Computed values

Sr$_2$NiRh$_3$Ga$_4$ (space group P-4m2) by r2SCAN -> hyperbolic bandwidth 0.00 eV, avg. Im ε$_{inter}$ for λ from 800 to 2500 nm 47
F-43m AlAs(110) on P42/nmc HfO2(100), fit 2 by r2SCAN+rVV10 with HSE06 band edges -> ΔE$_v$ (AlAs relative to HfO$_2$) 3.77 eV, ΔE$_c$ (AlAs relative to HfO$_2$) -0.550 eV
ordered Pd$_4$Te$_{0.5}$Se$_{0.5}$ (space group C2), +2% (001) biaxial strain by PET-MAD-S 1.6 (machine-learned potential) -> volume 16.2 Å3/atom
C$_8$H$_8$HgN$_4$S$_2$ (space group Fdd2) by r2SCAN+rVV10 -> compression modulus 16 GPa
Y$_3$GaO$_6$ (space group Cmc2$_1$), pressurized to 12 GPa by PBEsol -> static dielectric constant 11.9
Ir(001)/MgO(001) (rock salt structure) stack by r2SCAN+rVV10 with HSE06 band edges -> n-type SBH 3.90 eV
MgTi4Zn5 (space group P4/mmm) by r2SCAN -> minimum titanium–zinc bond distance d$_{min}$ 2.76 Å, minimum magnesium–zinc bond distance d$_{min}$ 2.83 Å
Ca$_2$ZnSi$_2$ (space group C2/m) by r2SCAN -> zz component of the Zn electric-field-gradient tensor in its principal axis system 7.07 ×10²¹ V/m², η$_Q$(Zn) 0.05, magnitude of e²qQ/h at the Zn site 20.9 MHz, highest-frequency Zn NQR line 6.26 MHz
Sc2Te3 (space group Immm) by r2SCAN+rVV10 shifted to the HSE06 gap -> calculated blueshift of the absorption onset from the bandgap 0.80 eV, optical absorption edge at 10 μm⁻¹ (direct transitions only) 1.84 eV, α at 589 nm (direct transitions only) 15 per μm, limiting efficiency of a 0.5-micrometre-thick solar cell based on the direct absorption spectrum 9.1 %
Li3NbO4 (space group P2/c) by r2SCAN -> Li-projected mean phonon frequency 343 cm^-1, Nb-projected mean phonon frequency 253 cm^-1, O-projected mean phonon frequency 434 cm^-1
SmNiP (space group P6$_3$/mmc) by r2SCAN -> λ at the reflectance dip 430 nm, minimum reflectance of the dip 28 %
BaAgAs (space group P6$_3$/mmc), V$_\text{Ag}$ by HSE06 -> E(0/-) - E$_{VBM}$ 0.00 eV, E$_{CBM}$ - E(0/-) 0.69 eV
Nb$_7$B$_4$C$_4$ (space group Immm) by r2SCAN -> second-order elastic constant C$_{44}$ 182 GPa, second-order elastic constant C$_{55}$ 170 GPa, second-order elastic constant C$_{66}$ 268 GPa
ScMg$_3$In$_4$ (space group I4/mmm) by r2SCAN -> magnitude of e²qQ/h at the In site 118 MHz, highest-frequency In NQR line 18.1 MHz
CuHg$_2$InS$_4$ (space group I-42m) by HSE06 -> calculated electronic band gap 0.76 eV
La$_3$Zr (space group I4/mmm) by r2SCAN -> electronic density of states at the Fermi level N(E$_F$) 1.36 per eV per atom
CsPN2 (space group Fd-3m) by TASK (remark: doubtful) -> hole effective mass m$_h$* harmonically averaged over directions 0.721 mₑ
Ba$_2$Mg$_3$F$_{10}$ (space group C2/m), K$_\text{Ba}$, Wyck. 4i, x/a = 0.11, y/b = 0, z/c = 0.72 by HSE06 (remark: further charges may be stable) -> E(0/-) - E$_{VBM}$ 1.06 eV, E$_{CBM}$ - E(0/-) 8.42 eV
CsDyMnCl$_6$ (space group P312) by HSE06 (remark: 4f levels left out) -> calculated direct band gap 5.55 eV
Co$_6$Ge$_2$P (space group P-62m) by r2SCAN -> logarithmic volume derivative of the magnetic moment 0.82
Sr$_2$PtH$_4$ (space group I4/mmm) by BEEF-vdW -> compression modulus 38 GPa
ordered GaP$_{0.5}$Sb$_{0.5}$ (space group Pmc2$_1$) by CAM-B3LYP -> calculated electronic band gap 3.33 eV
Nb8Fe2PdSb4 (space group I-42m) by r2SCAN -> largest spin magnetic moment in an atom-centered sphere 2.47 Bohr magnetons, mean spin splitting ⟨ΔE$_s$⟩ of the filled bands (topmost 1 eV) 0.023 eV, average spin splitting within 1 eV above the conduction band minimum 0.024 eV, max. current spin polarization P$_{max}$ 10 %
BaWN3 (space group C2/m), holes by HSE06 with spin–orbit coupling -> thermoelectric power at 600 K and a carrier density of 1e+18 cm⁻³ 791 μV K⁻¹, thermoelectric power at 600 K and a carrier density of 1e+19 cm⁻³ 593 μV K⁻¹, thermoelectric power at 600 K and a carrier density of 1e+20 cm⁻³ 396 μV K⁻¹, thermoelectric power at 600 K and a carrier density of 1e+21 cm⁻³ 203 μV K⁻¹